First-principles data

DFT-r2SCAN gives Sr2AlH7 [C2/c] a mean atoms-in-molecules (AIM) charge on Sr of 1.53 e, a mean atoms-in-molecules (AIM) charge on Al of 2.35 e and a mean atoms-in-molecules (AIM) charge on H of -0.77 e.
DFT-r2SCAN predicts that Ca2NbPt3Ge4 [P-4m2] has a mean atoms-in-molecules (AIM) charge on Ca of 1.45 e, a mean atoms-in-molecules (AIM) charge on Nb of 1.10 e, a mean atoms-in-molecules (AIM) charge on Pt of -1.29 e and a mean atoms-in-molecules (AIM) charge on Ge of -0.03 e.
DFT-r2SCAN gives NbRh6In5 [Cmmm] a mean atoms-in-molecules (AIM) charge on Nb of 1.43 e, a mean atoms-in-molecules (AIM) charge on Rh of -0.76 e and a mean atoms-in-molecules (AIM) charge on In of 0.62 e.
DFT-r2SCAN predicts that Zr12PtIn3 [P4/mmm] has a mean atoms-in-molecules (AIM) charge on Zr of 0.59 e, a mean atoms-in-molecules (AIM) charge on Pt of -2.57 e and a mean atoms-in-molecules (AIM) charge on In of -1.50 e.
DFT-r2SCAN predicts that Sc3Co4Al [Pmmm] has a mean atoms-in-molecules (AIM) charge on Sc of 1.42 e, a mean atoms-in-molecules (AIM) charge on Co of -1.40 e and a mean atoms-in-molecules (AIM) charge on Al of 1.33 e.
r2SCAN+rVV10 predicts that Ga3AlSb4 [P-43m] has a mean atoms-in-molecules (AIM) charge on Ga of 0.38 e, a mean atoms-in-molecules (AIM) charge on Al of 1.80 e and a mean atoms-in-molecules (AIM) charge on Sb of -0.74 e.
DFT-r2SCAN gives HgSnGeO5 [C2/c] a mean atoms-in-molecules (AIM) charge on Hg of 1.15 e, a mean atoms-in-molecules (AIM) charge on Sn of 2.65 e, a mean atoms-in-molecules (AIM) charge on Ge of 2.47 e and a mean atoms-in-molecules (AIM) charge on O of -1.25 e.
DFT-r2SCAN predicts that HfCo4P2 [P42/mnm] has a mean atoms-in-molecules (AIM) charge on Hf of 1.82 e, a mean atoms-in-molecules (AIM) charge on Co of 0.02 e and a mean atoms-in-molecules (AIM) charge on P of -0.95 e.
DFT-r2SCAN predicts that Ca2FeRh2 [Immm] has a mean atoms-in-molecules (AIM) charge on Ca of 1.32 e, a mean atoms-in-molecules (AIM) charge on Fe of 0.05 e and a mean atoms-in-molecules (AIM) charge on Rh of -1.34 e.
r2SCAN+rVV10 gives KScIn2Cl6 [R-3] a mean atoms-in-molecules (AIM) charge on K of 0.86 e, a mean atoms-in-molecules (AIM) charge on Sc of 2.01 e, a mean atoms-in-molecules (AIM) charge on In of 0.80 e and a mean atoms-in-molecules (AIM) charge on Cl of -0.75 e.
DFT-r2SCAN predicts that La2Y3Co [P-1] has a mean atoms-in-molecules (AIM) charge on La of 0.25 e, a mean atoms-in-molecules (AIM) charge on Y of 0.68 e and a mean atoms-in-molecules (AIM) charge on Co of -2.55 e.
r2SCAN+rVV10 gives C14H10O2 [P-1] a mean atoms-in-molecules (AIM) charge on C of 0.12 e, a mean atoms-in-molecules (AIM) charge on H of 0.07 e and a mean atoms-in-molecules (AIM) charge on O of -1.20 e.
r2SCAN+rVV10 predicts that La6InTe5 [C2/m] has a mean atoms-in-molecules (AIM) charge on La of 1.50 e, a mean atoms-in-molecules (AIM) charge on In of -1.82 e and a mean atoms-in-molecules (AIM) charge on Te of -1.43 e.
DFT-r2SCAN gives Mn7AuN2 [P4/mmm] a mean atoms-in-molecules (AIM) charge on Mn of 0.68 e, a mean atoms-in-molecules (AIM) charge on Au of -1.41 e and a mean atoms-in-molecules (AIM) charge on N of -1.67 e.
DFT-r2SCAN gives Ca2Rh3Ge [R-3m] a mean atoms-in-molecules (AIM) charge on Ca of 1.32 e, a mean atoms-in-molecules (AIM) charge on Rh of -0.83 e and a mean atoms-in-molecules (AIM) charge on Ge of -0.14 e.
DFT-r2SCAN predicts that Fe2VSe4 [Cm] has a mean atoms-in-molecules (AIM) charge on Fe of 1.04 e, a mean atoms-in-molecules (AIM) charge on V of 1.34 e and a mean atoms-in-molecules (AIM) charge on Se of -0.85 e.
DFT-r2SCAN gives Sc2CoIr [P4/mmm] a mean atoms-in-molecules (AIM) charge on Sc of 1.53 e, a mean atoms-in-molecules (AIM) charge on Co of -1.28 e and a mean atoms-in-molecules (AIM) charge on Ir of -1.78 e.
r2SCAN+U+rVV10 predicts that NaAg2CuCl5 [Cmc21] has a mean atoms-in-molecules (AIM) charge on Na of 0.88 e, a mean atoms-in-molecules (AIM) charge on Ag of 0.65 e, a mean atoms-in-molecules (AIM) charge on Cu of 0.91 e and a mean atoms-in-molecules (AIM) charge on Cl of -0.62 e.
DFT-r2SCAN gives Nb5Mo4Cu [P4/mmm] a mean atoms-in-molecules (AIM) charge on Nb of 0.63 e, a mean atoms-in-molecules (AIM) charge on Mo of -0.57 e and a mean atoms-in-molecules (AIM) charge on Cu of -0.86 e.
DFT-r2SCAN gives Sr3CeNp2N6 [C2/m] a mean atoms-in-molecules (AIM) charge on Sr of 1.42 e, a mean atoms-in-molecules (AIM) charge on Ce of 1.97 e, a mean atoms-in-molecules (AIM) charge on Np of 2.09 e and a mean atoms-in-molecules (AIM) charge on N of -1.74 e.
DFT-r2SCAN predicts that Sc2Rh2Ga [Immm] has a mean atoms-in-molecules (AIM) charge on Sc of 1.58 e, a mean atoms-in-molecules (AIM) charge on Rh of -1.56 e and a mean atoms-in-molecules (AIM) charge on Ga of -0.04 e.
DFT-r2SCAN predicts that TiTaVIr [F-43m] has a mean atoms-in-molecules (AIM) charge on Ti of 1.34 e, a mean atoms-in-molecules (AIM) charge on Ta of 0.78 e, a mean atoms-in-molecules (AIM) charge on V of 0.38 e and a mean atoms-in-molecules (AIM) charge on Ir of -2.50 e.
DFT-r2SCAN predicts that Ba8PdAu2In [P2/m] has a mean atoms-in-molecules (AIM) charge on Ba of 0.93 e, a mean atoms-in-molecules (AIM) charge on Pd of -1.81 e, a mean atoms-in-molecules (AIM) charge on Au of -1.78 e and a mean atoms-in-molecules (AIM) charge on In of -2.10 e.
DFT-r2SCAN predicts that Ag3InAl [P21/c] has a mean atoms-in-molecules (AIM) charge on Ag of -0.32 e, a mean atoms-in-molecules (AIM) charge on In of 0.24 e and a mean atoms-in-molecules (AIM) charge on Al of 0.72 e.
DFT-r2SCAN predicts that CaAg6Au6 [Immm] has a mean atoms-in-molecules (AIM) charge on Ca of 1.52 e, a mean atoms-in-molecules (AIM) charge on Ag of 0.09 e and a mean atoms-in-molecules (AIM) charge on Au of -0.35 e.
DFT-r2SCAN gives SrRhIrP2 [I-4m2] a mean atoms-in-molecules (AIM) charge on Sr of 1.43 e, a mean atoms-in-molecules (AIM) charge on Rh of -0.17 e, a mean atoms-in-molecules (AIM) charge on Ir of -0.46 e and a mean atoms-in-molecules (AIM) charge on P of -0.40 e.
DFT-r2SCAN gives Y3ScO [Pm-3m] a mean atoms-in-molecules (AIM) charge on Y of 0.63 e, a mean atoms-in-molecules (AIM) charge on Sc of -0.29 e and a mean atoms-in-molecules (AIM) charge on O of -1.59 e.
r2SCAN+rVV10 predicts that Rb2B2S7 [C2/c] has a mean atoms-in-molecules (AIM) charge on Rb of 0.84 e, a mean atoms-in-molecules (AIM) charge on B of 1.66 e and a mean atoms-in-molecules (AIM) charge on S of -0.71 e.
DFT-r2SCAN gives Sr3Al2(SeO3)6 [R-3c] a mean atoms-in-molecules (AIM) charge on Sr of 1.70 e, a mean atoms-in-molecules (AIM) charge on Al of 2.61 e, a mean atoms-in-molecules (AIM) charge on Se of 2.05 e and a mean atoms-in-molecules (AIM) charge on O of -1.26 e.
r2SCAN+rVV10 predicts that CsYSeS [P63mc] has a mean atoms-in-molecules (AIM) charge on Cs of 0.77 e, a mean atoms-in-molecules (AIM) charge on Y of 2.01 e, a mean atoms-in-molecules (AIM) charge on Se of -1.36 e and a mean atoms-in-molecules (AIM) charge on S of -1.42 e.
DFT-r2SCAN predicts that CaIrCuSi2 [I-4m2] has a mean atoms-in-molecules (AIM) charge on Ca of 1.40 e, a mean atoms-in-molecules (AIM) charge on Ir of -1.85 e, a mean atoms-in-molecules (AIM) charge on Cu of -0.13 e and a mean atoms-in-molecules (AIM) charge on Si of 0.29 e.
DFT-r2SCAN predicts that LiCeOTe [P4/nmm] has a mean atoms-in-molecules (AIM) charge on Li of 0.87 e, a mean atoms-in-molecules (AIM) charge on Ce of 2.01 e, a mean atoms-in-molecules (AIM) charge on O of -1.34 e and a mean atoms-in-molecules (AIM) charge on Te of -1.53 e.